Y7Rh3 (P63mc), Y vacancy diffusion, path: the easiest that leads in all three directions by r2SCAN on a learned potential's paths → 3D migration barrier 0.57 eV